DFT results

Crystal; Symmetry; System; Method; Remark; Result
Hf8Zn; I4/mmm, No. 139; under 3 GPa; PBEsol; -; mean atomic volume 20.0 A^3/atom
Pd3Au4Bi; I4/mmm, No. 139; neutral vacant bismuth site, supercell of 32 atoms; rev-vdW-DF2; -; density of states within about 0.4 eV of the Fermi energy 0.553 states/eV per atom
V5Ga2Ge; I4/mcm, No. 140; -; r2SCAN; -; highest spin moment in any atom-centred sphere 1.66 μB
Si(100)–La5Si3 interface, with O segregation; -; -; r²SCAN with HSE06 band edges; this method failed its lab check; "electron Schottky barrier 0.22 eV; hole Schottky barrier 0.90 eV"